Calculated properties

Calculations on orthorhombic Cr2Rh5Ge in Pbam with r2SCAN yield a mean Bader basin volume (Cr) of 9.7 Å³, a mean Bader basin volume (Rh) of 15.5 Å³ and a mean Bader basin volume (Ge) of 12.5 Å³.
Calculations on a Sb substitutional on Se (SbSe) in tetragonal Cd2SnSe4 in I-42m (1 of 20 replaced) with HSE06 yield a substitution energy of 1.89 eV.
Calculations on HfMoSi in Pnma with r2SCAN yield a quadrupole coupling size (Mo) of 3.39 MHz, a highest NQR line (Mo) of 0.902 MHz, a field gradient Vzz (Si) of -1.72 ×10²¹ V/m² and a field gradient's asymmetry (Si) of 0.10.
With r2SCAN, we obtain for trigonal Sr2ZnCoO2Se2 in P3m1 (T = 600 K) a median speed (heat carriers along the worst direction) of 1.9 km/s and a median lifetime (heat carriers along the worst direction) of 6.1 ps.